| formula | method | remark | result | measured |
|---|---|---|---|---|
| CaMgC2O6(21-34)/InS(010) heterojunction | r2SCAN+rVV10 with HSE06 band edges | - | valence offset (film less substrate) -2.29 eV; conduction offset (film less substrate) 3.02 eV | - |
| MgO(100)/InGaO3(11-20) heterojunction | r2SCAN+rVV10 with HSE06 band edges | - | valence offset (film less substrate) 0.24 eV; conduction offset (film less substrate) 3.63 eV | - |
| R-3m RbNdS2(10-14) on P4mm BaTiO3(210) | r2SCAN+rVV10 with HSE06 band edges | 4f levels left out | valence offset (film less substrate) 1.06 eV; conduction offset (film less substrate) 0.854 eV | - |
| F-43m ZnSe(110) on Pmc21 InGaN2(100) [wurtzite (11-20)], fit 2 | r2SCAN+rVV10 with HSE06 band edges | - | valence offset (film less substrate) 0.319 eV; conduction offset (film less substrate) 1.07 eV | - |
| trigonal La2O3(0001)/Mg2Sn(110) heterojunction | r2SCAN+rVV10 with HSE06 band edges | - | valence offset (film less substrate) -3.93 eV; conduction offset (film less substrate) 1.30 eV | - |
| Ia-3 Gd2O3(110) on Pbcn Rh2O3(010) | r2SCAN+rVV10 with HSE06 band edges | 4f levels left out | valence offset (film less substrate) -0.82 eV; conduction offset (film less substrate) 2.01 eV | - |
| MgO(100)/SrTiO3(100) heterojunction | r2SCAN+rVV10 | this method missed its lab check | valence offset (film less substrate) -0.22 eV; conduction offset (film less substrate) 3.32 eV | the interface of MgO with SrTiO3: valence band offset = 0 eV (in size) |
| CdCl2(0001)/CdO(100) heterojunction | r2SCAN+rVV10 with HSE06 band edges | - | valence offset (film less substrate) -3.46 eV; conduction offset (film less substrate) 0.52 eV | - |
| AlAs(110)/Rb2Se(110) heterojunction, coincidence cell 3 | r2SCAN+rVV10 with HSE06 band edges | - | valence offset (film less substrate) 0.873 eV; conduction offset (film less substrate) 0.222 eV | - |
| R-3m GeSb2Te4(0001) on Fdd2 Ag2O3(110) | r2SCAN+rVV10 with HSE06 band edges | - | valence offset (film less substrate) 1.53 eV | - |
| R-3m Ba3As2O8(0001) on C2/c SnNb2O6(100) | r2SCAN+rVV10 with HSE06 band edges | - | valence offset (film less substrate) -1.37 eV; conduction offset (film less substrate) 2.42 eV | - |
| GaAs(110)/InGaAs2(100) [zincblende (110)] heterojunction | r2SCAN+rVV10 with dielectric-dependent hybrid r2SCAN band edges | not checked against measurements | valence offset (film less substrate) -0.15 eV; conduction offset (film less substrate) 0.61 eV | - |
| AgAlS2(103)/ZnSnF6(01-12) heterojunction | r2SCAN+rVV10 with HSE06 band edges | - | valence offset (film less substrate) 4.51 eV; conduction offset (film less substrate) 1.37 eV | - |
| trigonal Si3N4(10-10)/GaAs(110) heterojunction | r2SCAN+rVV10 with HSE06 band edges | - | valence offset (film less substrate) -1.75 eV; conduction offset (film less substrate) 3.08 eV | - |
| F-43m AlSb(110) on P-4m2 InGaSb2(100) [zincblende (110)], fit 3 | r2SCAN+rVV10 | this method missed its lab check | valence offset (film less substrate) -0.52 eV; conduction offset (film less substrate) 0.88 eV | - |
| ZnSe(110)/InGaAs2(112) [zincblende (110)] heterojunction | r2SCAN+rVV10 with dielectric-dependent hybrid r2SCAN band edges | not checked against measurements | valence offset (film less substrate) -1.14 eV; conduction offset (film less substrate) 1.02 eV | - |
| P-4m2 Si3Ge(110) [diamond structure (100)] on Fd-3m Si(110), fit 3 | r2SCAN+rVV10 with HSE06 band edges | - | valence offset (film less substrate) -0.0771 eV; conduction offset (film less substrate) -0.368 eV | the interface of Si with Si0.75Ge0.25: valence band offset = 180 meV, or 0.18 eV (Si0.75Ge0.25's edge is the higher, film, strained, on unstrained Si (y = 0), error 60 meV, in situ x-ray photoemission), conduction band offset = 0 eV (in size, film, strained, on unstrained Si (y = 0), error 60 meV, in situ x-ray photoemission) |
| Ta2O5(100)/cubic HfO2(110) heterojunction | r2SCAN+rVV10 with HSE06 band edges | - | valence offset (film less substrate) -0.199 eV; conduction offset (film less substrate) -0.945 eV | - |
| Sb2S3(100)/RbAu(100) heterojunction | r2SCAN+rVV10 with HSE06 band edges | - | valence offset (film less substrate) -0.44 eV; conduction offset (film less substrate) 1.17 eV | - |
| trigonal La2O3(0001)/Sr3GaN3(0001) heterojunction | r2SCAN+rVV10 with HSE06 band edges | - | valence offset (film less substrate) -1.79 eV; conduction offset (film less substrate) 2.06 eV | - |
| CaF2(110)/AlF3(10-14) heterojunction | r2SCAN+rVV10 with HSE06 band edges | - | valence offset (film less substrate) 1.11 eV; conduction offset (film less substrate) -0.145 eV | - |
| GaAs(110)/NiFe2O4(100) [spinel (110)] heterojunction | r2SCAN+rVV10 with HSE06 band edges | - | valence offset (film less substrate) 1.36 eV; conduction offset (film less substrate) 0.157 eV | - |
| R-3c LaAlO3(10-14) on F-43m AlP(110) | r2SCAN+rVV10 with HSE06 band edges | - | valence offset (film less substrate) -3.17 eV; conduction offset (film less substrate) -0.188 eV | - |
| SrTiO3(100)/tetragonal BaTiO3(110) heterojunction, coincidence cell 3 | r2SCAN+rVV10 with HSE06 band edges | - | valence offset (film less substrate) -0.0484 eV; conduction offset (film less substrate) 0.00271 eV | the interface of SrTiO3 with BaTiO3: valence band offset = 0 eV (in size) |